Calculated properties

1. hexagonal NbAu2 (P6/mmm, no. 191): BEEF-vdW unit-cell volume (Z = 1) 53.60 Å³
2. rhombohedral CaTiCl6 (R-3, no. 148): TPSSh unit cell volume (hexagonal axes, Z = 3) 643.8 Å³
3. Au2Ag3 (P2/m): DFT (PBEsol) volume of the unit cell (Z = 2) 167.4 Å³, volume per atom 16.74 Å³
4. BaMg(CO3)2 (R-3c): HSE06 hybrid DFT unit cell volume (hexagonal axes) 742.2 Å³, number of atoms in the cell 60
5. cubic Nb6PtSn (Pm-3, no. 200): DFT-LDA conventional cell volume 137.4 Å³, number of formula units Z 1
6. tetragonal Ba2AuSb (P4/mmm, no. 123): AM05 unit cell volume (Z = 1) 136.8 Å³
7. monoclinic Ca3NbO5 (P21/c, no. 14): r2SCAN meta-GGA unit cell volume 938.2 Å³, number of atoms in the cell 72
8. orthorhombic Na2SrN6 (Immm, no. 71): r2SCAN meta-GGA cell volume (18 atoms) 256.1 Å³